| Formula | Symmetry | Functional | Remark | Result |
|---|---|---|---|---|
| orthorhombic Sc4Ni3Rh | Pmmm, no. 47 | DFT-r2SCAN | - | cell volume (8 atoms) 127.0 Å³; volume per atom 15.87 Å³ |
| tetragonal MgLaLuO4 | I4mm, no. 107 | DFT-r2SCAN | - | unit cell volume (Z = 2) 175.7 Å³ |
| trigonal SrCa2 | P-3m1, no. 164 | DFT-r2SCAN | - | cell volume V 142.0 Å³; number of atoms in the cell 3 |
| hexagonal SrLiP | P-6m2, no. 187 | HSE12 | - | unit cell volume (Z = 1) 66.85 Å³ |
| orthorhombic triiron boride (Fe3B) | Pnma, no. 62 | MACE-MPA-0 (machine-learned potential) | - | conventional cell volume 156.3 Å³; number of atoms in the cell 16 |
| WReSe4 | P-6m2 | PBE+D3(BJ) | - | volume of the conventional unit cell (Z = 1) 116.7 Å³ |
| monoclinic Sr8Hf7WN16 | C2/m, no. 12 | r2SCANh | - | unit cell volume (Z = 2) 894.1 Å³ |
| WIn2AsO8 | Cmmm | DFT-HSE06 | - | cell volume V 278.6 Å³; number of atoms in the cell 24 |
| monoclinic C12H9EuN2O8 | Cc, no. 9 | r2SCAN+rVV10 | - | volume of the unit cell 1315 Å³; number of formula units Z 4; volume per atom 10.27 Å³ |
| orthorhombic Ga2SiSe | Pna21, no. 33 | DFT-r2SCAN | - | unit cell volume (16 atoms) 370.6 Å³; volume per atom 23.16 Å³ |
| HfSi | Cmmm | PET-OMat-S (machine-learned potential) | doubtful: it relaxed to a cell whose proportions differ from the given one's by over 8% | volume of the unit cell (Z = 2) 71.13 Å³ |
| tetragonal AgGaI4 | I-4, no. 82 | DFT-r2SCAN | - | cell volume V 495.0 Å³; number of formula units Z 2 |
| VNbO4 | Cmmm | DFT-PBE | - | volume of the conventional unit cell (12 atoms) 134.0 Å³ |
| orthorhombic In2CrO3 | Pnma, no. 62 | PBE+U | - | cell volume V (Z = 4) 338.4 Å³ |
| tetragonal germanium diiodide (GeI2) | P42/mnm, no. 136 | PET-OMAD-S (machine-learned potential) | - | unit-cell volume (6 atoms) 213.7 Å³ |
| orthorhombic Eu4SSe2Te | Cmmm, no. 65 | HISS | - | cell volume V 489.9 Å³; number of formula units Z 2 |
| cubic HfNi4Li | F-43m, no. 216 | SevenNet-l3i5 (machine-learned potential) | - | volume of the unit cell (Z = 4) 306.0 Å³ |
| tetragonal TiCoCu | I4mm, no. 107 | DFT-r2SCAN | - | unit cell volume 76.50 Å³; number of formula units Z 2 |
| K2Sr2NF3 | R-3m | r2SCAN+rVV10 | - | cell volume (hexagonal axes) 443.8 Å³; number of formula units Z 3 |
| Mg2FeRuGe2 | Ibam | DFT-r2SCAN | - | cell volume V 400.1 Å³; number of formula units Z 4 |
| Ba8YNi | P-3m1 | DFT-r2SCAN | - | cell volume (Z = 2) 1098 Å³; volume per atom 54.91 Å³ |
| tetragonal VRuGa | I4mm, no. 107 | DFT-r2SCAN | - | conventional cell volume 81.02 Å³; number of formula units Z 2 |
| monoclinic Hg3TeS2 | Cc, no. 9 | DFT-HSE06 | - | unit cell volume (24 atoms) 691.2 Å³ |
| orthorhombic GaBiSe4 | Cmmm, no. 65 | DFT (LDA) | - | cell volume V (12 atoms) 317.0 Å³; volume per atom 26.41 Å³ |
| hexagonal Ag3Au3In | P63/m, no. 176 | DFT-r2SCAN | - | cell volume V (14 atoms) 250.6 Å³ |
| Nb2P | Pnma | DFT-r2SCAN | - | cell volume 189.8 Å³; number of formula units Z 4 |
| tetragonal LaScGeH | I4/mmm, no. 139 | DFT-PBEsol | - | cell volume (Z = 4) 305.3 Å³ |
| tetragonal Na2BaTiS4 | I-42d, no. 122 | DFT-PBEsol | - | unit cell volume (Z = 4) 758.4 Å³; volume per atom 23.70 Å³ |
| Mg2Ni10As3P | C2 | DFT-r2SCAN | - | unit cell volume 412.6 Å³; number of formula units Z 2 |
| monoclinic tantalum pentoxide (Ta2O5) | C2, no. 5 | r2SCAN+rVV10 | - | unit-cell volume (14 atoms) 152.6 Å³ |
| triclinic Rb24Pb7SbF48 | P1, no. 1 | DFT-r2SCAN | - | unit cell volume 1622 Å³; number of formula units Z 1 |
| rhombohedral Hf3Zr4TiN8 | R-3m, no. 166 | DFT-r2SCAN | - | unit cell volume (hexagonal axes) 556.8 Å³; number of formula units Z 3; volume per atom 11.60 Å³ |